Computed values

Within r2SCAN+rVV10, In₃Sn₂Te₆ (R3̄m, #166) is found to have a bulk modulus of 34 GPa.